Computed values

rhombohedral AlRhF6 (R-3, #148), evaluated at temperature T = 600 K by r²SCAN => third- to second-order force ratio F3/F2 in percent at classical thermal displacements 22, four-phonon scattering as a percentage of all scattering of heat-carrying phonons 10, 100 × κC/(κP + κC) 6
monoclinic NaSi2O4(OH) (C2/m, #12) by HSE => calculated Eg 6.46 eV
Ba3SbBO3 (P63/mmc), at 300 K by r2SCAN+rVV10 => a-axis lattice thermal conductivity of a single 100 nm grain 1.6 W/m-K, single-grain lattice thermal conductivity κl (b axis, 100 nm grain) 1.6 W/m-K, lattice contribution to the thermal conductivity along c within one grain of size 100 nm 1.4 W/m-K
rhombohedral Ta3WB3 (R3m, #160), +2.25% [0001] uniaxial strain by r2SCAN+rVV10 => DOS within ~0.2 eV of EF 0.378 states/eV per atom
monoclinic Ca2Hf3O8 (C2/m, #12), electrons as charge carriers by HSE06 + spin-orbit coupling => thermoelectric power at 300 K and a carrier density of 1e+18 cm⁻³ -504 μV K⁻¹, thermoelectric power at 300 K and a carrier density of 1e+19 cm⁻³ -308 μV K⁻¹, thermoelectric power at 300 K and a carrier density of 1e+20 cm⁻³ -133 μV K⁻¹, thermoelectric power at 300 K and a carrier density of 1e+21 cm⁻³ -52 μV K⁻¹
cubic ScMgIr4 (F-43m, #216) by r²SCAN => wavelength of the reflectance dip 720 nm, R at the reflectance dip 62 %
tetragonal TiAlN2 (I41/amd, #141) by SG4 => atomic volume 8.9 Å³/atom
hexagonal AgF (P63/mmc, #194) by HSE06 + spin-orbit coupling => undoped electrical conductivity over relaxation time along the a axis at 900 K 0.0021 ×10¹⁸ per Ω m s, undoped electrical conductivity over relaxation time along the c axis at 900 K 0.0029 ×10¹⁸ per Ω m s